Computed values

* SrPtZnGa [R3m]: r²SCAN PDOS(E<sub>F</sub>) of strontium 4d orbitals per eV per atom of Sr 0.43, PDOS(E<sub>F</sub>) of platinum 5d orbitals per eV per atom of Pt 0.19, PDOS(E<sub>F</sub>) of zinc 3d orbitals per eV per atom of Zn 0.009, PDOS(E<sub>F</sub>) of gallium 4s orbitals per eV per atom of Ga 0.035, PDOS(E<sub>F</sub>) of gallium 4p orbitals per eV per atom of Ga 0.50